BaF5La (space group P21/m, No. 11) by r2SCAN+rVV10 => mass density 5.66 g/cm^3, energy relative to competing phases 35 meV per atom, cohesive energy 5.95 eV atom⁻¹
In3Tm5 (space group P63/mcm, No. 193) by DFT (r2SCAN) => mass density 8.96 g/cm^3, energy relative to competing phases 15 meV per atom, DOS at EF 1.09 per eV per atom
arsenic monofluoride (AsF) (space group P21, No. 4) by r2SCAN+rVV10 => mass density 4.27 g/cm^3, energy relative to competing phases 11 meV per atom, cohesive energy 3.49 eV atom⁻¹
AuIn2 (space group Fm-3m) by DFT (r2SCAN) => mass density 9.99 g/cm^3, energy relative to competing phases -60 meV per atom, cohesive energy 3.05 eV atom⁻¹, DOS at EF 0.33 per eV per atom; vs observed: density = 10.3 g/cm³
Hf2Ru3Y (space group P4/mmm, No. 123) by DFT-PBEsol => mass density 11.99 g/cm^3, energy relative to competing phases 0 meV per atom, DOS at EF 0.31 per eV per atom
Cd5Mg2Se7 (space group R3m, No. 160) by DFT (r2SCAN) => mass density 4.908 g/cm^3, nearest-neighbor distance averaged over all atoms 2.619 angstrom, unit cell dimension a 4.302 angstrom, unit-cell parameter c 73.68 angstrom, mean Se-site bond distance (CN = 4) 2.634 angstrom
BiCs3SrTe3Zr (space group P-1, No. 2) by DFT (r2SCAN) => mass density 4.45 g/cm^3, energy relative to competing phases 102 meV per atom, cohesive energy 3.24 eV atom⁻¹
CuC4N2H4Cl2 (space group C2/m, No. 12) by r2SCAN+rVV10 => mass density 2.45 g/cm^3, energy relative to competing phases 219 meV per atom, cohesive energy 4.55 eV atom⁻¹
amorphous La0.43Al0.37Hf0.2O1.6 by r2SCAN+rVV10 (remark: a learned potential made the glass) => ρ 5.91 g/cm^3
molybdenum tetrasulfide (MoS4) (space group P2/m, No. 10) by r2SCAN+rVV10 => mass density 3.42 g/cm^3, energy relative to competing phases 146 meV per atom, cohesive energy 4.11 eV atom⁻¹
Ba2SrC6F5 (space group P3m1) by DFT (r2SCAN) => mass density 4.24 g/cm^3, energy relative to competing phases 59 meV per atom, cohesive energy 6.23 eV atom⁻¹, DOS at EF 0.12 per eV per atom
amorphous SiAlOxNy (Si:Al = 54:46, O:N = 59:41) by r2SCAN+rVV10 (remark: a learned potential made the glass) => ρ 2.918 g/cm^3, modulus of elasticity 170.356 GPa, average cation coordination number 4.115, average bond length 1.758 angstrom, formation energy -2.221 eV atom⁻¹
Ba3CaSr4 (space group Immm, No. 71) by DFT (r2SCAN) => mass density 2.84 g/cm^3
GeSb2Sr5 (space group Pnma, No. 62) by r2SCAN+rVV10 => mass density 4.41 g/cm^3, energy relative to competing phases -9 meV per atom, cohesive energy 3.49 eV atom⁻¹
LiPt8Cu15 (space group Fmmm) by DFT (r2SCAN) => mass density 13.61 g/cm^3, energy relative to competing phases 22 meV per atom, cohesive energy 4.58 eV atom⁻¹, DOS at EF 0.42 per eV per atom
α-thorium disilicide by DFT (r2SCAN) => mass density 7.77 g/cm^3, energy relative to competing phases 14 meV per atom, cohesive energy 5.71 eV atom⁻¹, DOS at EF 0.68 per eV per atom; vs observed: density = 7.79 g/cm³ (tetragonal)